Within PBEsol, AlPt₄Tm in I4/mmm is found to have a volume of the conventional unit cell of 376.1 Å³ and a number of formula units Z of 4.

Within PET-OMAD-S (machine-learned potential), CoTa₂ in I4/mcm is found to have a volume of the conventional unit cell of 180.7 Å³ and a number of atoms in the cell of 12.

Within Stillinger-Weber (force field), Hg₃S₄Zn in P-43m is found to have a volume of the conventional unit cell of 190.1 Å³ and a number of formula units Z of 1.

AsBaHgRb in F-43m was studied in r²SCAN+D3(BJ), where its volume of the conventional unit cell (Z = 4) equals 531.2 Å³.

magnesium telluride in F-43m was studied in r²SCAN+rVV10, where its volume of the conventional unit cell equals 267.3 Å³ and its number of atoms in the cell equals 8.

Within PBE, VF2 in Fm-3m is found to have a volume of the conventional unit cell (Z = 4) of 139.0 Å³.

Within r²SCAN+rVV10, C₆H₄ClN₃O₄ in P2₁ is found to have a volume of the conventional unit cell (Z = 2) of 383.0 Å³ and a volume per atom of 10.64 Å³.

Within r2SCAN, GeMoSi₅Ti₂ in C2 is found to have a volume of the conventional unit cell of 251.9 Å³ and a number of atoms in the cell of 18.

MgSr₂Zn in P4/mmm was studied in PBEsol, where its volume of the conventional unit cell equals 125.8 Å³ and its number of atoms in the cell equals 4.

Within r²SCAN+rVV10, B₆Os₈Y₃ in Fmmm is found to have a volume of the conventional unit cell (Z = 4) of 915.3 Å³ and a volume per atom of 13.46 Å³.

Within r2SCAN, PtBe2 in Pnma is found to have a volume of the conventional unit cell of 124.7 Å³, a number of atoms in the cell of 12 and a volume per atom of 10.39 Å³.

AlIn₃NP₃ in Cm was studied in GFN1-xTB (tight binding), where its volume of the conventional unit cell (16 atoms) equals 359.3 Å³.